Computed values

1. C₁₄H₁₂O₄ (P1̄, No. 2): r²SCAN+rVV10 bulk modulus K 20 GPa
2. Sr₂PtGa₃ (P6̄m2, No. 187): r2SCAN (remark: metallic, and in good metals electrons carry most of the heat) Pugh's ductility index (B/G) 2.06, compressional wave velocity 3.78 km s⁻¹, transverse speed of sound 2.05 km s⁻¹, mean acoustic wave velocity 2.29 km s⁻¹, Debye temperature TD 233 K, minimal lattice thermal conductivity (k_min) 0.51 W/(m K)
3. Mn2Co3Ge (Cmmm): SevenNet-l3i5 (machine-learned potential) volume per atom 11.7 Å3/atom
4. LaAl₂C₂ (P3̄m1, No. 164): r2SCAN ΔEf -0.35 eV/atom
5. Sc₂IrCu (Fm3̄m, No. 225), ε_biax = +2.4% in the (110) plane: MACE-MPA-0 (machine-learned potential) volume per atom 17.4 Å3/atom
6. Sr₇GeN₆ (Pbcn, No. 60), O substituting for N (ON), Wyckoff 8d, x = 0.17, y = 0.09, z = 1.0: r²SCAN with HSE06 band edges (remark: further charges may be stable) charge-state transition level (1+/0) referenced to the VBM 2.14 eV, donor ionization energy (1+/0) 0.01 eV
7. Ni₂PtCu₅ (I4/mmm, No. 139): r2SCAN spontaneous magnetization 0.061 T, spin polarization at EF -37 %
8. MgTiNiRh (F-43m): r2SCAN density ρ 6.93 g/cc
9. Cr₂.₂₅V₀.₇₅Ge (Pm3̄n, No. 223), random alloy: r2SCAN volume per atom 12.7 Å3/atom
10. TlNiO₃ (Pnma, No. 62): r²SCAN+U density ρ 9.62 g/cc
11. Sr₂PdPtH₈ (C2/m, No. 12): HSE06 (remark: without LO-TO splitting) maximum zone-center phonon frequency (no LO-TO splitting) 2153 cm^-1
12. CaAu₁₀In (Pmmm, No. 47): r2SCAN Fermi-level density of states g(EF) in the presence of SOC 0.32 per eV per atom
13. SrMoO₄ (Cmcm, No. 63), for T = 300 K: r2SCAN lattice thermal conductivity κL 3.6 W/(m K), isotopically pure lattice thermal conductivity 3.6 W/(m K), lattice thermal conductivity κL for 100 nm grains 2.9 W/(m K), lattice thermal diffusivity (D_lat) 1.9 mm²/s, volumetric heat capacity at constant volume 1.92 MJ/(m³ K), heat-capacity-weighted mean anharmonic linewidth relative to frequency (%) 3.7; vs experiment: SrMoO4 (scheelite, I41/a): thermal conductivity 4.1 W/(m K) (single crystal, along c)
14. Ir₃B₂ (Fdd2, No. 43): r2SCAN ρλ figure of merit along the worst transport axis 14.9 ×10⁻¹⁶ Ω m²
15. NiVSb2 (P63/mmc): PBEsol (remark: without LO-TO splitting) maximum zone-center phonon frequency (no LO-TO splitting) 267 cm^-1
16. LiBaVF₆ (C2, No. 5): r²SCAN+U hole mass along an axis tilted 17° from [101̄] 42 m0